Computed values

GGA-PBE run on PdNiGe2 (P21/m) finished: cell volume = 121.6 Å³, number of formula units Z = 2, volume per atom = 15.20 Å³